[DFT-r2SCAN] SrRuSi3 (I4mm): conventional cell volume (Z = 2) = 181.5 Å³, volume per atom = 18.15 Å³
[DFT-r2SCAN] LaMnFeGe2 (Cmme): conventional cell volume (Z = 4) = 380.4 Å³
[DFT-r2SCAN] Fe2Ni2Ir (Pmmn): conventional cell volume (80 atoms) = 960.8 Å³, volume per atom = 12.01 Å³
[DFT-PBEsol] Ru2ZnGe (P4/mmm): conventional cell volume (Z = 1) = 53.19 Å³, volume per atom = 13.30 Å³
[MACE-MPA-0 (machine-learned potential)] InSb2O4Br (P4/mmm): conventional cell volume = 128.3 Å³, number of formula units Z = 1
[r²SCAN+rVV10] Zn2Se7 (C2): conventional cell volume (Z = 2) = 447.8 Å³, volume per atom = 24.88 Å³
[rev-vdW-DF2] CaCuP (P6_3/mmc): conventional cell volume = 110.9 Å³, number of atoms in the cell = 6
[PET-MAD-S 1.6+D3(BJ) (machine-learned potential)] C19H14F6N2 (P-1): conventional cell volume = 832.0 Å³, number of atoms in the cell = 82
[DFT-PBEsol] AgZnSbO4 (I-4): conventional cell volume = 230.6 Å³, number of formula units Z = 2
[DFT (LDA)] Cs2SnPbCl6 (P4/mmm): conventional cell volume (Z = 1) = 325.0 Å³
[DFT-PBEsol] CaLaPdZn2 (Imm2): conventional cell volume = 216.9 Å³, number of formula units Z = 2
[DFT-r2SCAN] Sr3Al3Ge2SbO14 (P321): conventional cell volume = 302.2 Å³, number of atoms in the cell = 23
[SevenNet-l3i5 (machine-learned potential)] Ba2GaO4 (I4/mmm): conventional cell volume = 225.0 Å³, number of atoms in the cell = 14
[DFT-PBEsol] Mn3Co3Si2 (P-4m2): conventional cell volume = 86.37 Å³, number of formula units Z = 1, volume per atom = 10.80 Å³
[DFT-PBEsol] YAgSSe (P2_1): conventional cell volume (Z = 2) = 177.7 Å³, volume per atom = 22.21 Å³
[DFT-r2SCAN] Ti3Rh9Pt6H2 (C222): conventional cell volume (Z = 2) = 531.6 Å³
[LAK] HfSnSe4 (Cmmm): conventional cell volume (Z = 2) = 330.9 Å³, volume per atom = 27.58 Å³
[r²SCAN+rVV10] Bi2S3 (P2_1/m): conventional cell volume = 545.4 Å³, number of formula units Z = 4
[MACE-MPA-0 (machine-learned potential)] TaMoC2 (C2/m): conventional cell volume (Z = 6) = 263.5 Å³
[DFT-PBE] Ti2CuAl (P3m1): conventional cell volume = 62.64 Å³, number of formula units Z = 1, volume per atom = 15.66 Å³
[DFT-PBE] Ca2TiNbSe6 (P-3m1): conventional cell volume (Z = 1) = 251.5 Å³
[PET-OMat-S (machine-learned potential)] InAl2PAs2 (Imm2): conventional cell volume (12 atoms) = 292.8 Å³
[PBEsol+D3] Ga3AsPSb (P1): conventional cell volume (6 atoms) = 141.5 Å³, volume per atom = 23.59 Å³
[r²SCAN+rVV10] HgHfN2 (R-3m): conventional cell volume (hexagonal axes) = 178.1 Å³, number of atoms in the cell = 12
[DFT-PBEsol] ScAlO3 (Imma): conventional cell volume (20 atoms) = 189.6 Å³
[DFT-PBE] Li2GaAlGe2 (R3m): conventional cell volume (hexagonal axes) = 330.9 Å³, number of formula units Z = 3, volume per atom = 18.38 Å³
[DFT-PBE] WZ InP: conventional cell volume (Z = 2) = 105.8 Å³
[SCAN] rock-salt HfC (Fm-3m): conventional cell volume (Z = 4) = 98.81 Å³
[r²SCAN+rVV10] CsPrZnTe3 (Cmcm): conventional cell volume (24 atoms) = 903.6 Å³
[DFT-r2SCAN] Pb2ThO4 (R-3m): conventional cell volume (hexagonal axes) = 403.0 Å³, number of formula units Z = 3
[DFT (LDA)] CsPdO6Cl (P312): conventional cell volume (Z = 1) = 131.4 Å³
[DFT-PBE] LiTlO2 (I4_1/amd): conventional cell volume (16 atoms) = 199.7 Å³